amorphous bismuth silicon zirconium oxide (Si/(Bi+Si+Zr) = 0.39, Zr/(Bi+Si+Zr) = 0.05); r2SCAN+rVV10 (remark: a learned potential made the glass); mass density ρ_m: 6.270 g/cc; modulus of elasticity: 54.441 GPa; mean cation coordination number: 4.794; avg. bond length: 2.066 Å; formation energy per atom (E_form): -2.169 eV per atom
In2 La1 Pt2 (I4/mmm, #139); r2SCAN; minimum Pt–Pt interatomic distance: 2.64 Å; closest Pt–In contact distance: 2.76 Å; closest La–Pt contact distance: 3.33 Å
Ga2 Mg1 N4 Sn1 (Pmn21, #31); r2SCAN; electronic part of the relative permittivity at the r²SCAN level: 5.59
ScFePd4Ga2 (P4/mmm); r2SCAN + SOC; Pd orbital moment for magnetization along the c axis: 0.006 μB; m_L(Pd) with spins along the a direction: 0.008 μB
Rh1 Sn1 Ti2 (P4/mmm, #123); r2SCAN; V_zz at the Sn nucleus: -8.07 ×10²¹ V/m²; tin electric field gradient (EFG) asymmetry parameter: 0.00
amorphous hafnium silicon aluminum oxide (Si/(Hf+Si+Al) = 0.21, Al/(Hf+Si+Al) = 0.19); r2SCAN+rVV10 (remark: a learned potential made the glass); κ_min (Cahill-Pohl, 300 K): 0.95 W m-1 K-1; high-temperature limit of the Cahill-Pohl minimum thermal conductivity: 1.1 W m-1 K-1; longitudinal wave velocity: 4.94 km s⁻¹; transverse acoustic velocity: 2.64 km s⁻¹
Ba2 Ge2 Sr1 Zn2 (R-3m, #166); r2SCAN+rVV10; V_zz at the Ba nucleus: -9.07 ×10²¹ V/m²; barium electric field gradient (EFG) asymmetry parameter: 0.00; magnitude of e²qQ/h at the Ba site: 51.8 MHz; highest Ba NQR frequency: 25.9 MHz; V_zz at the Sr nucleus: -1.08 ×10²¹ V/m²; strontium electric field gradient (EFG) asymmetry parameter: 0.00
full-Heusler ScNi2In; r2SCAN; imaginary dielectric function ε_2 (interband only) at 3 eV: 10; imaginary dielectric function ε_2 (interband only) at 5 eV: 8.6